{"formula": "As2 Au1 Sm1", "sg": "Cmce, no. 64", "xc": "DFT (r2SCAN)", "5d orbital population per Sm atom (occupied states)": 2.2, "5d orbital population per Au atom (occupied states)": 9.7, "mean energy of the filled gold 5d states measured from the Fermi level [eV]": -4.56, "4s orbital population per As atom (occupied states)": 1.6, "mean energy of the filled arsenic 4s states measured from the Fermi level [eV]": -10.92, "4p orbital population per As atom (occupied states)": 3.6}
{"formula": "Al2 Mg3 Pd4", "sg": "P3̄m1, no. 164", "xc": "DFT (r2SCAN)", "plasma frequency [eV]": 6.78, "RMS Fermi velocity [×10⁵ m/s]": 8.80, "λ × ρ0 [×10⁻¹⁶ Ω m²]": 9.73, "ħω_p,min [eV]": 5.89, "maximum plasma frequency [eV]": 7.18, "resistivity scaling figure of merit ρλ for the best axis [×10⁻¹⁶ Ω m²]": 8.85}
{"formula": "Cd1 Cs1 F5 Tl2", "sg": "Immm, no. 71", "xc": "DFT (r2SCAN)", "E_hull [meV atom⁻¹]": 40, "cohesive energy Ec [eV/atom]": 3.46, "ρ_calc [g/cm3]": 6.73, "ΔEf with SOC [eV/atom]": -2.270}
{"formula": "Rb3Sb2Br9", "sg": "P-3m1", "xc": "r2SCAN+rVV10", "E_hull [meV atom⁻¹]": 14, "cohesive energy Ec [eV/atom]": 2.80, "ρ_calc [g/cm3]": 4.07, "ΔEf with SOC [eV/atom]": -1.268}